DFT results

- Ca4PdIn (space group C2/c): r²SCAN conventional cell volume (24 atoms) 731.4 Å³
- Cd₂MgSeTe₂ (space group Imm2): PBEsol conventional cell volume (Z = 2) 378.5 Å³
- IrNi₃Ag₄ (space group R3m): PET-OMat-S (machine-learned potential) conventional cell volume (hexagonal axes) 352.6 Å³, number of atoms in the cell 24, volume per atom 14.69 Å³
- YCo₄Al₄Sn₄ (space group I4/mmm): PBE conventional cell volume (Z = 2) 426.7 Å³
- SnSi₃O₈ (space group C2): rigid-ion Morse (force field) conventional cell volume 354.4 Å³, number of formula units Z 2, volume per atom 14.77 Å³
- Ge₅Si₃C₂ (space group Imm2): PET-OMAD-S (machine-learned potential) conventional cell volume (20 atoms) 338.4 Å³
- Zr₂MoGe₆ (space group C222): HSE06 conventional cell volume (Z = 2) 302.2 Å³
- hexagonal close-packed titanium: HISS conventional cell volume 34.17 Å³, number of atoms in the cell 2